Computed values

Formula	Space group	System	Functional	Remark	Result
Ag$_2$ErTbSe$_4$	Cmm2	$\mathrm{Zr_{Tb}}$, at the defect's most favorable μ limit	r2SCAN with HSE06 band edges	further charges may be stable	midgap formation energy 0.97 eV
HoInTe2	R-3m	-	r2SCAN+rVV10	-	ρ$_{calc}$ 6.76 g/cm³; formation energy ΔE$_{cp}$ relative to the most competing phases 21 meV per atom